Simulation summary

r²SCAN gives As1 Cd1 Gd1 O1 (P4/nmm) (-1.6% (001) biaxial strain) a net magnetization of 1.8 μB/atom.

r²SCAN predicts that Cu1 N1 Ru1 Sr2 (P4/mmm) has an E_form of -0.3 eV/atom.

HSE06 gives Al3GaO4 (P1) (+2.4% uniaxial strain along [001]) a calculated energy band gap of 3.3 eV.

r²SCAN gives CuAl2O4 (Cm) a shortest Al–O bond length of 1.79 Å and a shortest Cu–O bond length of 1.92 Å.

r2SCAN+rVV10 gives the (010) face of Nb1 Se5 (Cmcm) a specific surface energy of 0.1 J/m^2.

r²SCAN gives the (001) face of Ni6 W1 Zn1 (Cmmm) a specific surface energy of 2.3 J/m^2.

r2SCAN+rVV10 with HSE06 band edges predicts that C at the As position (C(As)) in As1 Mg1 P1 Sn1 (I212121) (growth conditions most conducive to defect formation) has a formation energy at the VBM for charge state +1 of 3.59 eV, a formation energy at the VBM for charge state 0 of 3.57 eV and a formation energy at the VBM for charge state -1 of 3.62 eV.

r²SCAN gives zircon-type lutetium vanadate (I41/amd) (uniaxially strained by +0.5% along [110]) (remark: doubtful) a directional harmonic mean hole mass ⟨1/mh*⟩⁻¹ of 6.482 m0.

r2SCAN + spin-orbit coupling gives ThRh2B2C (I4/mmm) (remark: The undoped crystal's own electrons and holes change the coefficient by 10 μV/K or more up to 10²¹ per cm³ at 300 K, up to 10²¹ at 600 K and up to 10²¹ at 900 K, and the second set's often at heavier doping and lower temperature too. Those values, of which some even have their sign reversed, hang on the overlap, and on giving electrons and holes the same relaxation time. r2SCAN can close a real gap) an intrinsic carrier concentration at 300 K of 3.1e+21 cm^-3, an intrinsic carrier concentration at 600 K of 3.1e+21 cm^-3 and an intrinsic carrier concentration at 900 K of 3.1e+21 cm^-3.

r2SCAN+rVV10 predicts that rhombohedral GeSb2Te4(0001) deposited on monoclinic ZrSe3(001) has a work of separation per unit area of 0.30 J/m^2, a shortest nearest-neighbor distance across the interface of 3.81 Å and an interface dipole potential of -0.12 eV.

r²SCAN predicts that Hf1 In5 Ru1 (P4/mmm) has a reflectivity at 450 nm of 51 %, a reflectivity at 550 nm of 47 %, a reflectivity at 633 nm of 47 % and a reflectivity at 650 nm of 48 %.

r2SCAN+rVV10 predicts that the Pb(111)/4H-type SiC(10−10) interface (remark: this method failed its lab check) has an interface separation energy of 1.81 J/m^2, a work of adhesion Wad (at most 2γ_metal) of 0.93 J/m^2 and an equilibrium contact angle of 0 °. Measurements on Pb on SiC find a work of adhesion of 0.025 J/m² (ceramic, 603 K, liquid metal, reaction-bonded SiC, sessile drop contact angle).

r²SCAN predicts that Sc3AsO7 (C2221) (remark: signs depend on the cell's orientation) has a lattice contribution to the linear electro-optic coefficient r63 of -1.46 pm/V, a lattice contribution to the linear electro-optic coefficient r52 of -0.09 pm/V and a lattice contribution to the linear electro-optic coefficient r41 of 0.05 pm/V.

r²SCAN gives wurtzite-derived Mg2PN3 (300 K) a third-order force as a percentage of the second-order force for classical thermal displacements of 13, a percent of heat-carrying phonon scattering due to four-phonon processes of 5 and a 100 × κC/(κP + κC) of 1.

r2SCAN+U gives Fe3 O24 P6 V1 (R3) a ρ of 2.95 g cm⁻³.

r²SCAN gives Al2 Au2 Ca1 Mg1 (P-3m1) a bulk resistivity times mean free path along the axis where the product is largest of 31.4 ×10⁻¹⁶ Ω m².

PBEsol+DMFT at 600 K with a fixed double counting, paramagnetic gives Ni2 Rh1 Y6 (Immm) a charge gap of the paramagnetic DMFT solution of 0.0 eV, a ratio of the DMFT effective mass to the band mass of 1.04, a DMFT electronic specific heat coefficient per formula unit of 20.2 mJ/(mol K²), a largest DMFT instantaneous local moment m_inst along the spin quantisation axis of 1.21 μB and a maximum persistent local moment μ_loc (one Cartesian component, paramagnetic DMFT) of 0.06 μB.

r2SCAN+rVV10 predicts that a stack of two ZnPSe3 monolayers has a normal stiffness Kn of 47.5 GPa/nm, a shear stiffness of 9.3 GPa/nm and a vertical separation Δz from the lower layer's top atom to the upper layer's bottom atom of 2.625 Å.

r²SCAN gives TiP-type HfAs a mean vibrational wavenumber of the Hf sublattice of 113 cm^-1 and a mean vibrational wavenumber of the As sublattice of 202 cm^-1.

r2SCAN+rVV10 predicts that In3 S8 Ti1 Y3 (R-3m) (300 K) has a median vg (heat carriers, highest-κ direction) of 1.4 km s⁻¹ and a median relaxation time τ of the heat carriers in the direction of maximum thermal conductivity of 1.3 ps.

r²SCAN gives the (011) face of Ni2 Pr2 Sn1 (Immm) (outermost layer PrNi, subsurface Sn) a shift of the outer Ni atoms toward the vacuum, relative to the slab midplane of -0.44 Å and a shift of the outer Pr atoms toward the vacuum, relative to the slab midplane of 0.05 Å.

r2SCAN+rVV10 predicts that orthorhombic YGe3(010) deposited on cubic MgAl2O4(100) has a shortest nearest-neighbor distance across the interface of 2.31 Å.

r2SCAN+rVV10 predicts that Ga1 Na1 S1 Se1 (Cc) has a calculated smallest valence-to-conduction band separation at the same k-point of 2.78 eV.

r²SCAN predicts that Hf2 Mn7 (C2) has a 5d-projected local density of states at the Fermi level per eV per hafnium atom of 0.89 and a 3d-projected local density of states at the Fermi level per eV per manganese atom of 0.61.